Within r²SCAN, Pt2YB2C in I4/mmm (under uniaxial strain of +2% in the [001] direction, other dimensions fixed) is found to have a mean distance to the nearest neighbour of 1.947 Å, a shortest distance from C to its first shell of neighbours of 1.489 Å and a longest distance from C to its first shell of neighbours of 1.489 Å. The 121Sb Mössbauer effect in AlSr2SbSe5 in Cmc21 was studied in r²SCAN+rVV10, where its isomer shift against InSb (Sb) equals -7.52 mm/s, its quadrupole coupling (Sb) equals 4.96 mm/s, its field gradient Vzz (Sb) equals -11.3 ×10²¹ V/m² and its field gradient's asymmetry (Sb) equals 0.07. Within r²SCAN, MgCa2S3 in P-3m1 is found to have a rms displacement along one axis at 0 K (Ca) of 0.050 Å, a rms displacement along one axis at 0 K (Mg) of 0.062 Å and a rms displacement along one axis at 0 K (S) of 0.051 Å. Within r²SCAN+rVV10, HoRbS2 in R-3m (T = 600 K) is found to have a frequency below which heat is carried (50%) of 56 cm-1 and a frequency below which heat is carried (90%) of 107 cm-1. Within r²SCAN, Ir2Ni8W in P-1 is found to have a states at the Fermi level per eV per atom of its element (W 5d) of 0.55, a states at the Fermi level per eV per atom of its element (Ni 3d) of 0.85 and a states at the Fermi level per eV per atom of its element (Ir 5d) of 1.23. Within HSE06 with spin–orbit coupling, holes in LaVO4 in P4/nbm is found to have a Seebeck coefficient at 900 K (doping 1e+18 per cm³) of 869 μV/K, a Seebeck coefficient at 900 K (doping 1e+19 per cm³) of 671 μV/K, a Seebeck coefficient at 900 K (doping 1e+20 per cm³) of 472 μV/K and a Seebeck coefficient at 900 K (doping 1e+21 per cm³) of 274 μV/K. AgCuPt2Mn4 in C222 was studied in BEEF-vdW, where its theoretical band gap equals 0.00 eV. Within GGA-PBEsol, NbTaSi2As2 in P4mm is found to have a resistivity times mean free path, ρλ (in the basal plane) of 42.93 10⁻¹⁶ Ω m², a resistivity times mean free path, ρλ (along c) of 43.28 10⁻¹⁶ Ω m², a Poisson's ratio (Hill average) of 0.245, a longitudinal speed of sound in a polycrystal of 6.068 km/s, a transverse speed of sound in a polycrystal of 3.526 km/s and an elastic Debye temperature of 463.9 K. Within r²SCAN+rVV10, trigonal lanthanum oxysulfide (0001)/trigonal Ge2As2Te5(0001), coincidence cell 2 is found to have a work of separation of 0.361 J/m², a shortest distance across of 3.04 Å and an interface dipole of -0.230 eV. The Be vacancy (V_Be) in BeCdTe2 in I-42d (defect formation energy minimized over growth conditions) was studied in r²SCAN+rVV10 with HSE06 band edges (remark: further charges may be stable), where its formation energy with Fermi level at valence band top (charge +3) equals 2.19 eV, its formation energy with Fermi level at valence band top (charge +2) equals 1.69 eV, its formation energy with Fermi level at valence band top (charge +1) equals 1.80 eV, its formation energy with Fermi level at valence band top (charge 0) equals 1.99 eV, its formation energy with Fermi level at valence band top (charge -1) equals 2.18 eV and its formation energy with Fermi level at valence band top (charge -2) equals 2.80 eV. A Mn-on-Nb substitution (Mn_Nb) in Wadsley–Roth Nb9O25P in I-4 (on the 8g position, fractional coordinates 0.11, 0.22, -0.01) was studied in r²SCAN with HSE06 band edges (remark: further charges may be stable; By its imaginary polar vibration the perfect crystal would distort at 0 K, and these numbers are for the undistorted form), where its emission width at 300 K (hole capture at charge -2) equals 0.74 eV. Within r²SCAN+rVV10, Pu2ThNa3Se6 in C2/m is found to have a net moment of 0.92 μB/atom. AuGdRaSe3 in Cmcm was studied in r²SCAN+rVV10, where its energy above hull equals 0.0 meV/atom, its cohesive energy equals 4.69 eV/atom, its density equals 8.20 g/cm³ and its formation energy with spin-orbit coupling equals -1.705 eV/atom. Within HSE, the S-Sn pair (S_O–Sn_Si) in alpha-quartz SiO2 in P3221 (remark: S_O–Sn_Si(+3) may not be converged) is found to have a net spin moment (charge +3) of 1 μB. Nb7MnS4 in P4mm (j: 0.62, double counting: fixed, bands: pbesol, kelvin: 600) was studied in PBEsol+DMFT at 600 K with J = 0.62 eV and a fixed double counting, paramagnetic, where its paramagnet's gap by DMFT equals 0.0 eV, its mass enhancement by DMFT equals 1.54, its electronic heat capacity coefficient γ by DMFT, per formula unit equals 38.9 mJ/(mol K²), its paramagnet's largest lasting local moment along one axis by DMFT equals 1.36 μB and its largest instantaneous local moment along one axis by DMFT equals 2.33 μB. Within GGA-PBEsol, Ga3AlP2Sb2 in P3m1 (-2% uniaxial strain along [11-20]) is found to have a lowest optical phonon at the zone centre (negative if imaginary) of 38.35 cm⁻¹. Within r²SCAN, AuCo2Ti3 in P4/mmm is found to have an interband ε2 (0.5 eV) of 70, an interband ε2 (0.75 eV) of 51, an interband ε2 (1 eV) of 27, an interband ε2 (1.25 eV) of 23, an interband ε2 (1.5 eV) of 20 and an interband ε2 (2 eV) of 15. Pd2P in Fm-3m was studied in GGA-PBEsol, where its phonon-limited resistivity at 300 K equals 22.1 μΩ cm. Ir5VTi6 in Cmmm was studied in r²SCAN, where its absorption of a small sphere in water (400 to 700 nm) equals 12 μm²/μm³ and its absorption of a small sphere in water (700 to 1350 nm) equals 3.5 μm²/μm³. Within r²SCAN+rVV10, La6PTe3S2 in C2/m is found to have an absorption of a small sphere in water (400 to 700 nm) of 14 μm²/μm³ and an absorption of a small sphere in water (700 to 1350 nm) of 20 μm²/μm³. Within r²SCAN+rVV10 with HSE06 band edges, a Cl-on-S substitution (Cl_S) in TlSbP2S6 in P21 (Wyckoff site 2a, x = 0.33, y = 0.42, z = 0.0) is found to have a transition level above valence band (+1/-1) of 1.51 eV and a transition level below conduction band (+1/-1) of 1.12 eV. Within r²SCAN, In9Pt2Ba in P6/mmm is found to have a plasma frequency of 3.49 eV, a rms Fermi velocity of 5.49 ×10⁵ m/s, a resistivity times mean free path of 24.4 ×10⁻¹⁶ Ω m², a lowest plasma frequency of 3.42 eV, a highest plasma frequency of 3.63 eV and a resistivity times mean free path along best axis of 22.0 ×10⁻¹⁶ Ω m². Within r²SCAN+rVV10, face-centered cubic aluminum(100)/tetragonal zinc phosphide (001) is found to have a shortest distance across of 2.38 Å and an interface dipole of 0.269 eV. A Co-on-Al substitution (Co_Al) in Al4BaO7 in Pmn21 (Wyckoff site 4b, x = 0.25, y = 0.18, z = 0.47) was studied in r²SCAN with HSE06 band edges, where its zero phonon line (hole capture at charge -1) equals 3.36 eV, its relaxation energy (hole capture at charge -1) equals 1.20 eV, its mean phonon energy (hole capture at charge -1) equals 73 meV, its lower bound on the Huang Rhys factor (hole capture at charge -1) equals 16.5 and its emission peak if radiative (hole capture at charge -1) equals 2.17 eV. Within r²SCAN, Al2MnZr in Cmcm is found to have a permittivity at 633 nm (ε1) of 1.8 and a permittivity at 633 nm (ε2) of 23. Within r²SCAN+rVV10, TaTe5 in Cmcm is found to have an elastic constant (C44) of 2.4 GPa, an elastic constant (C55) of 16.5 GPa and an elastic constant (C66) of 9.8 GPa. Within r²SCAN with HSE06 band edges, the H interstitial (H_i) in columbite-type V2MgO6 in Pbcn is found to have a transition level above valence band (+1/0) of 2.62 eV and a transition level below conduction band (+1/0) of 0.95 eV. Within HSE, Cd2Cs2Te3 in I4/m is found to have a theoretical least direct gap of 2.11 eV. Fe4BaSb12 in Im-3 was studied in r²SCAN, where its states at the Fermi level per eV per atom of its element (Ba 5d) equals 0.25, its states at the Fermi level per eV per atom of its element (Fe 3d) equals 0.78, its states at the Fermi level per eV per atom of its element (Sb 5s) equals 0.019 and its states at the Fermi level per eV per atom of its element (Sb 5p) equals 0.14. Within optB88-vdW, Ga2STe2 in Imm2 (biaxial ε∥ = +1.5%, (100) plane) is found to have a mean electron mass of 0.17 m_e. a body-centered cubic vanadium(110) contact on tetragonal copper indium diselenide (101), coincidence cell 2 was studied in r²SCAN+rVV10 with HSE06 band edges (remark: this method failed a lab check: a barrier's change between two metals on one substrate), where its electron barrier equals -0.0242 eV and its hole barrier equals 0.766 eV. Within r²SCAN, Cu2Cr3SnS8 in R-3m is found to have a mean phonon frequency (Cu) of 135 cm-1, a mean phonon frequency (Cr) of 222 cm-1, a mean phonon frequency (Sn) of 137 cm-1 and a mean phonon frequency (S) of 270 cm-1.